DFT results

According to BEEF-vdW, Ga₃O₆Sc [R-3] has a volume of the unit cell (hexagonal axes) of 663.7 Å³ and a number of atoms in the cell of 60.